First-principles data

compound & symmetry & method & result \\
\hline
RbCdAsBr$_3$Cl$_3$ & P1, #1 & HSE06 & unit cell volume (9 atoms) 308.5 Å³ \\
Sn2S & P63/mmc & HSE12 & unit cell volume 144.5 Å³; number of atoms in the cell 6; volume per atom 24.09 Å³ \\
MgCdZn$_4$S$_6$ & R3m, #160 & PBEsol & unit cell volume (hexagonal axes, Z = 3) 760.0 Å³; volume per atom 21.11 Å³ \\
TiMoC & P3m1, #156 & r2SCAN & unit cell volume 37.63 Å³; number of atoms in the cell 3 \\
rutile-type iridium(IV) oxide & - & RPBE & unit cell volume (Z = 2) 66.54 Å³ \\
BaPtInSn$_2$ & Imm2, #44 & MACE-MPA-0 (machine-learned potential) & unit cell volume 278.9 Å³; number of atoms in the cell 10 \\
TaRuNiAl & P4mm, #99 & PET-OMat-S (machine-learned potential) & unit cell volume 56.91 Å³; number of formula units Z 1 \\
CaLaRu2Ge2 & P4mm & r2SCAN & unit cell volume (6 atoms) 128.4 Å³ \\
BaSrNiH4 & Cmcm & PET-OMat-S (machine-learned potential) & unit cell volume 452.7 Å³; number of atoms in the cell 28 \\
IrNi3Si4 & R3 & r2SCAN+rVV10 & unit cell volume (hexagonal axes) 279.1 Å³; number of formula units Z 3 \\
Ta4Nb2Si2B & Amm2 & PBE & unit cell volume 280.6 Å³; number of formula units Z 2; volume per atom 15.59 Å³ \\
Bi$_2$InO$_2$S$_2$Cl & I4mm, #107 & r2SCAN+rVV10 & unit cell volume 307.8 Å³; number of atoms in the cell 16 \\
antifluorite dirubidium sulfide & Fm$\bar{3}$m, #225 & PBEsol & unit cell volume (12 atoms) 452.7 Å³ \\
Be$_6$Al$_2$O$_9$ & P$\bar{3}$1m, #162 & HSE06 & unit cell volume (34 atoms) 253.6 Å³ \\
CaCuAlP2 & P3m1 & r2SCAN+rVV10 & unit cell volume 91.30 Å³; number of atoms in the cell 5 \\
PtGaAl & Cmm2, #35 & r2SCAN & unit cell volume 609.1 Å³; number of formula units Z 12 \\
Pd$_3$RhNi & Cm, #8 & PBEsol & unit cell volume (Z = 2) 136.3 Å³ \\
CdHgS$_2$ & P$\bar{4}$m2, #115 & LDA & unit cell volume 97.23 Å³; number of atoms in the cell 4; volume per atom 24.31 Å³ \\
Sr2YO3 & Immm & r2SCAN+rVV10 & unit cell volume (Z = 2) 187.0 Å³ \\
HfZr$_2$Se$_6$ & Immm, #71 & PBE & unit cell volume (Z = 2) 425.3 Å³ \\
AuYSe2 & P3m1 & PET-OMat-S (machine-learned potential) & unit cell volume (4 atoms) 112.1 Å³ \\
Sn$_2$Zn$_2$S$_3$Se & P3m1, #156 & SevenNet-l3i5 (machine-learned potential) & unit cell volume 217.9 Å³; number of formula units Z 1 \\
Ti$_2$Ta$_3$WC$_3$ & P3m1, #156 & HSE12s+SOC & unit cell volume 117.8 Å³; number of atoms in the cell 9 \\
ZrTaV$_4$ & I2$_1$2$_1$2$_1$, #24 & PET-OMAD-S (machine-learned potential) & unit cell volume (Z = 8) 732.1 Å³; volume per atom 15.25 Å³ \\